Crystal  Symmetry  Theory  Result
AlHfBO$_{5}$  P$\bar{1}$  r2SCAN  cell volume V (Z = 2) 144.2 Å³; volume per atom 9.010 Å³
SbOCl  P4/nmm  r2SCAN+D3(BJ)  cell volume V 105.4 Å³; number of formula units Z 2; volume per atom 17.57 Å³
Co$_{4}$Ge  I4/m  PET-OMat-S (machine-learned potential)  cell volume V (10 atoms) 112.3 Å³
Ti5MnSn5  Immm  PBE  cell volume V 862.4 Å³; number of atoms in the cell 44
WCrAl$_{2}$  F$\bar{4}$3m  r2SCAN  cell volume V (Z = 4) 219.7 Å³
Ga3SbAs2  P3m1  PET-MAD-S 1.6 (machine-learned potential)  cell volume V 148.9 Å³; number of formula units Z 1; volume per atom 24.82 Å³
CrRh$_{5}$  Amm2  SevenNet-0 (machine-learned potential)  cell volume V 167.4 Å³; number of formula units Z 2
WMoS$_{4}$  P$\bar{6}$m2  r2SCAN+D3(BJ)-ATM  cell volume V 109.1 Å³; number of formula units Z 1; volume per atom 18.18 Å³
CuAgHgSnS$_{4}$  I$\bar{4}$  PET-OMat-S (machine-learned potential)  cell volume V (Z = 2) 376.4 Å³
Ag3Cl2Br  P-6m2  PBE  cell volume V (6 atoms) 139.9 Å³; volume per atom 23.32 Å³
Ca$_{2}$Cu$_{2}$Br  P6$_{3}$/mmc  r2SCAN+rVV10  cell volume V 235.3 Å³; number of atoms in the cell 10; volume per atom 23.53 Å³
CsInZnSe$_{2}$  Cmme  MACE-MPA-0 (machine-learned potential)  cell volume V 734.1 Å³; number of atoms in the cell 20
Ni4ZnAl  C2/m  r2SCAN  cell volume V 134.9 Å³; number of formula units Z 2
Zn$_{3}$TaNb$_{2}$F$_{18}$  Immm  PET-MAD-S 1.6 (machine-learned potential)  cell volume V 765.7 Å³; number of atoms in the cell 48; volume per atom 15.95 Å³
NbAs  I4$_{1}$md  PBEsol  cell volume V 139.0 Å³; number of formula units Z 4
Ga$_{2}$BN$_{2}$P  Imm2  r2SCAN  cell volume V 139.6 Å³; number of atoms in the cell 12
CsK$_{2}$BS$_{3}$  Pmmn  r2SCAN+rVV10  cell volume V (Z = 2) 426.9 Å³
In$_{2}$H$_{2}$Cl$_{3}$F  Fmmm  PBE  cell volume V 723.8 Å³; number of atoms in the cell 32
NiPd3Ga  C2/m  r2SCAN  cell volume V 278.2 Å³; number of atoms in the cell 20
Ag$_{2}$CuAl$_{3}$  P4/mmm  r2SCAN  cell volume V 92.10 Å³; number of formula units Z 1
CaLa$_{6}$Zr$_{6}$F$_{44}$  R3  PBE0  cell volume V (hexagonal axes, Z = 3) 3393 Å³
YNi$_{4}$GaAl$_{2}$  R$\bar{3}$m  SevenNet-l3i5 (machine-learned potential)  cell volume V (hexagonal axes) 348.0 Å³; number of formula units Z 3
CdZn7S5Se3  P3m1  N12  cell volume V 337.3 Å³; number of atoms in the cell 16
K2BeGeTe4  I-42m  r2SCAN+rVV10  cell volume V (16 atoms) 485.1 Å³